Within PBE, ThFe3Co2 (No. 191) is found to have a total magnetic moment of 9.32 μB/formula unit.